Calculations on Ca3In2(SeO3)6 [R-3c] with r2SCAN yield a cell volume V (hexagonal axes, Z = 6) of 2624 Å³.